DFT results

Within GGA-PBEsol, ErPO4 [I41/amd] (remark: other calculations of this phase find no net moment) is found to have a total spin moment of 3.0 μB/formula unit.
NdFeO3 [Pnma] was studied in optB88-vdW (remark: in its own antiferromagnetic order; 4f moments left out), where its total spin moment equals 0.00 μB/formula unit.